DFT (r2SCAN) gives Ni2CrSe4 (P-1) an electronic DOS at the Fermi energy of 0.38 per eV per atom.
r²SCAN+rVV10 gives Ce2AmBi3 (P-3m1) an electronic DOS at the Fermi energy of 1.27 per eV per atom.
DFT (r2SCAN) predicts that Ba4Pd2Pt (I-42d) has an electronic DOS at the Fermi energy of 0.44 per eV per atom.
DFT (r2SCAN) gives Sr2Pt5Ga4 (Fmmm) an electronic DOS at the Fermi energy of 0.30 per eV per atom.
DFT (r2SCAN) predicts that Ca2Pd3P3 (Immm) has an electronic DOS at the Fermi energy of 0.26 per eV per atom.
DFT (r2SCAN) gives Y2FeCoGe2C (Cm) an electronic DOS at the Fermi energy of 0.40 per eV per atom.
DFT (r2SCAN) gives Sc5PtGa4 (P4/mmm) an electronic DOS at the Fermi energy of 0.36 per eV per atom.
DFT (r2SCAN) predicts that Tc2Ru5Ir (Amm2) has an electronic DOS at the Fermi energy of 0.68 per eV per atom.
DFT (r2SCAN) predicts that Ba2AgIn3 (Cm) has an electronic DOS at the Fermi energy of 0.62 per eV per atom.
DFT (r2SCAN) predicts that CoPd2Al2 (Cmmm) has an electronic DOS at the Fermi energy of 0.26 per eV per atom.
DFT (r2SCAN) gives DyPdIn (P-62m) an electronic DOS at the Fermi energy of 0.79 per eV per atom.
DFT (r2SCAN) predicts that BaPdCuAl (R3m) has an electronic DOS at the Fermi energy of 0.63 per eV per atom.